Calculated properties

rhombohedral CaCdSe2 (R-3m) was studied in r2SCAN+rVV10, where its net moment m per formula unit equals 0.00 μ_B.
C15 LaPt2 was studied in PBE+D3, where its magnetic moment equals 0.00 μB/formula unit.
Within DFT-r2SCAN, orthorhombic NaLi3I4 (Pmn2_1) is found to have a total magnetic moment of 0.00 μB per formula unit.
Within DFT-r2SCAN, YZrRh2 (Fm-3m) is found to have a net moment of 0.00 μB/formula unit.
orthorhombic Gd2Os2Al (Cmmm) was studied in DFT-PBE, where its magnetic moment per formula unit equals 0.00 μB.
Ca2CuO2Br2 (I4/mmm) was studied in r2SCAN+U+rVV10, where its magnetic moment per formula unit equals 0.00 μB.
CsAg2TaS4 (I-42m) was studied in r2SCAN+rVV10, where its magnetic moment equals 0.00 μB/formula unit.
Within PBEsol+SOC, tetragonal Zn2VSe4 (I-4) (remark: another spin order may be lower) is found to have a net moment m per formula unit of 1.00 μ_B.